{"formula": "Li2MgSi", "sg": "P-43m, No. 215", "case": "(110)-oriented surface", "xc": "r²SCAN", "surface energy per unit area [J/m^2]": 0.95}
{"formula": "Zn3Re4Si5O6N10", "sg": "Pm, No. 6", "case": "(001)-oriented surface", "xc": "GGA-PBEsol", "surface energy per unit area [J/m^2]": 1.60}
{"formula": "HfNbC2", "sg": "R-3m, No. 166", "case": "(0001)-oriented surface, outermost layer half a layer of Nb, subsurface C", "xc": "r²SCAN", "surface energy per unit area [J/m^2]": 3.91}
{"formula": "Ni17B8", "sg": "Fm-3m, No. 225", "case": "(110)-oriented surface, spin-restricted", "xc": "r²SCAN", "surface energy per unit area [J/m^2]": 2.05}
{"formula": "Y2InB2", "sg": "P-6m2", "case": "(0001) surface", "xc": "r²SCAN", "surface energy per unit area [J/m^2]": 1.15}
{"formula": "CaBe2Ge2-type HoIr2Si2", "case": "(100)-oriented surface, outermost layer HoIr2Si2, subsurface HoIr2Si2", "xc": "r²SCAN", "surface energy per unit area [J/m^2]": 1.89}
{"formula": "Y4Se2S", "sg": "R-3m, No. 166", "case": "(10-11)-oriented surface, outermost layer half a layer of S, subsurface Y", "xc": "r²SCAN+rVV10", "surface energy per unit area [J/m^2]": 1.17}
{"formula": "LaVO3", "sg": "Pnma", "case": "(111) surface", "xc": "r²SCAN+U+rVV10", "surface energy per unit area [J/m^2]": 1.53}
{"formula": "PON", "sg": "I212121", "case": "(001) surface", "xc": "r²SCAN", "surface energy per unit area [J/m^2]": 1.42}
{"formula": "NaMgF3", "sg": "Pnma", "case": "(100) surface, ending in 2 F over Na", "xc": "r²SCAN", "surface energy per unit area [J/m^2]": 0.82}
{"formula": "zinc silicon nitride", "sg": "P-4m2, No. 115", "case": "(112)-oriented surface", "xc": "r²SCAN", "surface energy per unit area [J/m^2]": 2.04}
{"formula": "CuHg2Te3", "sg": "Imm2, No. 44", "case": "(132)-oriented surface", "xc": "r²SCAN+rVV10", "surface energy per unit area [J/m^2]": 0.39}
{"formula": "AlGe2Si2As", "sg": "P3m1, No. 156", "case": "(10-10)-oriented surface", "xc": "r²SCAN", "remark": "may be polar", "surface energy per unit area [J/m^2]": 1.25}
{"formula": "Hf3SiO", "sg": "Cmcm, No. 63", "case": "(041)-oriented surface", "xc": "r²SCAN+rVV10", "surface energy per unit area [J/m^2]": 2.33}
{"formula": "Cu2AsSe2S", "sg": "Cmc21, No. 36", "case": "(010)-oriented surface, 7.3 Å thick", "xc": "r²SCAN", "surface energy per unit area [J/m^2]": 0.12}
{"formula": "Nb3W2Mo4", "sg": "P-3m1, No. 164", "case": "(10-16)-oriented surface", "xc": "r²SCAN", "surface energy per unit area [J/m^2]": 3.20}
{"formula": "Ag2HgSiTe2Se2", "sg": "C2, No. 5", "case": "(100)-oriented surface", "xc": "r²SCAN", "surface energy per unit area [J/m^2]": 0.22}
{"formula": "BiCdZnO2(PO4)", "sg": "Pnma", "case": "(210) surface", "xc": "GGA-PBEsol", "surface energy per unit area [J/m^2]": 0.70}
{"formula": "In15AlSb16", "sg": "Cm, No. 8", "case": "(001)-oriented surface", "xc": "r²SCAN", "surface energy per unit area [J/m^2]": 0.38}
{"formula": "BaMgPt2O6", "sg": "Pnma", "case": "(011) surface", "xc": "r²SCAN", "remark": "may be polar", "surface energy per unit area [J/m^2]": 1.28}
{"formula": "Sr2Ir", "sg": "Fm-3m", "case": "(110) surface, 10.1 Å film", "xc": "HSE06", "remark": "doubtful: it includes the strain energy of another functional's geometry", "surface energy per unit area [J/m^2]": 0.62}
{"formula": "H-LaBO3", "sg": "P21/m", "case": "(001) surface", "xc": "r²SCAN", "surface energy per unit area [J/m^2]": 0.67}
{"formula": "CaMg5Ga2", "sg": "Immm", "case": "(100) surface, 10.1 Å film", "xc": "BEEF-vdW", "remark": "doubtful: it includes the strain energy of another functional's geometry", "surface energy per unit area [J/m^2]": 0.80}
{"formula": "La2ZnNiO6", "sg": "R-3", "case": "(0001) surface, no spin", "xc": "r²SCAN+U", "surface energy per unit area [J/m^2]": 1.47}
{"formula": "V3WRu2", "sg": "Cmmm, No. 65", "case": "(010)-oriented surface, 19.1 Å thick", "xc": "PET-OMat-S (machine-learned potential)", "surface energy per unit area [J/m^2]": 2.84}
{"formula": "ZnPo", "sg": "F-43m", "case": "(211) surface", "xc": "r²SCAN+rVV10", "surface energy per unit area [J/m^2]": 0.49}
{"formula": "Ni2AuCu", "sg": "P4mm, No. 99", "case": "(110)-oriented surface, 3.8 Å thick", "xc": "EAM (force field)", "surface energy per unit area [J/m^2]": 1.49}
{"formula": "CuCd8In15Br32", "sg": "Cm, No. 8", "case": "(22-1)-oriented surface", "xc": "r²SCAN", "surface energy per unit area [J/m^2]": 0.13}
{"formula": "PtZn3", "sg": "Pm-3n, No. 223", "case": "(110)-oriented surface", "xc": "r²SCAN", "surface energy per unit area [J/m^2]": 1.28}
{"formula": "Ba2Cu3O5", "sg": "Immm", "case": "(010) surface, 7.9 Å film", "xc": "HISS", "remark": "doubtful: it includes the strain energy of another functional's geometry", "surface energy per unit area [J/m^2]": 0.68}
{"formula": "IrIn3", "sg": "Pnma, No. 62", "case": "(100)-oriented surface, 7.5 Å thick", "xc": "GGA-PBEsol", "surface energy per unit area [J/m^2]": 1.17}
{"formula": "Mg5Rh2", "sg": "P63/mmc", "case": "(0001) surface, ending in half a plane of Mg over 3 Mg", "xc": "r²SCAN", "surface energy per unit area [J/m^2]": 0.94}